Calculations on Pd2TeSeO6 (Cm) (+1% uniaxial deformation along [010]) with rVV10 yield a strain-induced change in total energy of 0.481 meV per atom and a longitudinal stress in uniaxial tension (+) or compression (−) of 1.009 GPa.
With PBEsol+D3(BJ), we obtain for wurtzite AlN (P63mc) (+1.5% shear strain between [1-100] and [11-20]) a strain-induced change in total energy of 0.858 meV per atom and a τ of 1.759 GPa.